Within DFT-PBEsol, Cs2BaCd2Se4 [C2/m] is found to have a unit-cell volume of 615.6 Å³ and a number of atoms in the cell of 18.
Within PET-OMAD-S (machine-learned potential), Mo3Rh [Pm-3n] is found to have a cell volume of 119.4 Å³ and a number of formula units Z of 2.
HfMoO5 [C2/c] was studied in DFT-PBE, where its unit-cell volume equals 494.2 Å³ and its number of formula units Z equals 4.
Zr2N [P-31m] was studied in SevenNet-0 (machine-learned potential), where its unit cell volume (9 atoms) equals 145.5 Å³.
Hg3SiS2F6 [P-3m1] was studied in r2SCAN+rVV10, where its unit cell volume equals 203.5 Å³ and its number of formula units Z equals 1.
Within DFT-r2SCAN, Ca4PtIn [C2/c] is found to have a volume of the conventional unit cell of 720.5 Å³, a number of atoms in the cell of 24 and a volume per atom of 30.02 Å³.
ordered SbSe1.5S0.5 [Cm] was studied in rVV10, where its unit cell volume (12 atoms) equals 341.8 Å³.
Within DFT-r2SCAN, Hf8Zr7TcO32 [P1] is found to have a cell volume (48 atoms) of 541.4 Å³ and a volume per atom of 11.28 Å³.
Cu5Sc2AlF24 [P2/m] was studied in r2SCAN+U, where its unit-cell volume equals 521.3 Å³ and its number of formula units Z equals 1.
Cd6SSe5 [Cm] was studied in DFT-PBE, where its cell volume V (Z = 2) equals 694.6 Å³.
Ag3NbSe2S2 [F-43m] was studied in DFT-HSE06, where its conventional cell volume equals 1904 Å³, its number of atoms in the cell equals 64 and its volume per atom equals 29.75 Å³.
SrScAgTe3 [P2_1/m] was studied in DFT-r2SCAN, where its unit cell volume (12 atoms) equals 359.4 Å³ and its volume per atom equals 29.95 Å³.
Within MACE-MPA-0 (machine-learned potential), Mg3Zn2O5 [C2/m] is found to have a unit cell volume of 197.2 Å³, a number of formula units Z of 2 and a volume per atom of 9.862 Å³.
V2CrB5 [Cmcm] was studied in DFT-r2SCAN, where its volume of the unit cell (Z = 4) equals 253.8 Å³ and its volume per atom equals 7.930 Å³.
Within r2SCAN+rVV10, PbTh3Si4O16 [P1] is found to have a conventional cell volume of 289.2 Å³ and a number of formula units Z of 1.
Cu6Sn [R-3m] was studied in MACE-MPA-0 (machine-learned potential), where its unit-cell volume (hexagonal axes) equals 283.1 Å³ and its number of formula units Z equals 3.
AgCuAuI4 [I-4] was studied in GFN1-xTB (tight binding), where its unit cell volume equals 467.0 Å³, its number of atoms in the cell equals 14 and its volume per atom equals 33.36 Å³.
CsLuF4 [Cmcm] was studied in DFT-r2SCAN, where its cell volume (24 atoms) equals 510.5 Å³ and its volume per atom equals 21.27 Å³.
Within DFT-r2SCAN, In4SbTe3 [I4/mmm] is found to have a conventional cell volume (16 atoms) of 473.3 Å³ and a volume per atom of 29.58 Å³.
Within DFT-r2SCAN, CuNiO3 [Imm2] is found to have a unit cell volume of 360.0 Å³ and a number of atoms in the cell of 40.
Within DFT-r2SCAN, Ca3PdGa3 [C2/m] is found to have a volume of the unit cell of 663.6 Å³ and a number of atoms in the cell of 28.
Within r2SCAN+rVV10, Pt2Ni3Al5 [P4/mmm] is found to have a conventional cell volume of 127.3 Å³ and a number of formula units Z of 1.
Within rigid-ion Morse (force field), SnGeSi4O12 [C2] is found to have a cell volume (Z = 2) of 513.8 Å³.
Laves phase CsBi2 was studied in DFT-r2SCAN, where its volume of the unit cell (24 atoms) equals 937.0 Å³ and its volume per atom equals 39.04 Å³.